DFT results

With r2SCAN, we obtain for the (010) surface of BaAg2CuV2O8 [P-1] (ending in O over O, Ag and AgVO) a local magnetic moment of the topmost Cu atoms of 0.64 Bohr magnetons.

With r2SCAN, we obtain for SnMoO4(110) surface [I4_1md] (top layer half a plane of O, then half a plane of O and SnMo) a local magnetic moment of the topmost Mo atoms of 0.01 Bohr magnetons.

Calculations on MgNbF6(100) surface [C2/m] (top layer half a plane of F, then 2 F and MgNb) with r2SCAN yield a local magnetic moment of the topmost Nb atoms of 0.43 Bohr magnetons.

Calculations on Ni5O4(AsO4)2(010) surface [C2/m] (top layer Ni2O4, then NiO4As2) with r2SCAN yield a local magnetic moment of the topmost Ni atoms of 1.56 Bohr magnetons.

Calculations on BaNpO2(PO4)·H2O(110) surface [P2_1/c] (top layer OH (out of BaO2PH), then H, H (out of NpO3H), O, OH (out of O2H), O (out of BaO), BaO (out of BaO3H), NpO3 (out of NpO3H), Np, P, BaOP (out of BaO2PH) and O) with r2SCAN yield a local magnetic moment of the topmost Np atoms of 1.55 Bohr magnetons.

Calculations on FePd5(110) surface [Cmmm] (top layer half a plane of Fe, then Pd) with r2SCAN yield a local magnetic moment of the topmost Fe atoms of 3.54 Bohr magnetons and a local magnetic moment of the topmost Pd atoms of 0.32 Bohr magnetons.

With r2SCAN, we obtain for Co2AlSi(110) surface [Fm-3m] (top layer Co2AlSi, then Co2AlSi) a local magnetic moment of the topmost Co atoms of 0.81 Bohr magnetons.

Calculations on FeHfSbO6(100) surface [P4_2nm] (top layer 3 O, then FeHfSb) with r2SCAN+U yield a local magnetic moment of the topmost Fe atoms of 3.81 Bohr magnetons.

Calculations on LuWO4(001) surface [P2/c] (top layer half a plane of O, then half a plane of O and O) with r2SCAN+U yield a local magnetic moment of the topmost W atoms of 0.32 Bohr magnetons.